Simulation summary

| compound | symmetry | functional | result |
|---|---|---|---|
| Co3Se4 | P-31m | r2SCAN meta-GGA | volume of the unit cell (21 atoms) 353.4 Å³ |
| Ta2Pd9Ag | P4/mmm | r2SCAN meta-GGA | volume of the conventional unit cell (Z = 1) 183.8 Å³ |
| Hf4ZnCu | P4/mmm | r2SCAN meta-GGA | volume of the unit cell (Z = 1) 114.2 Å³ |
| P2S3 | P-1 | PET-MAD-S 1.6+D3(BJ) (machine-learned potential) | unit cell volume (20 atoms) 456.9 Å³; volume per atom 22.84 Å³ |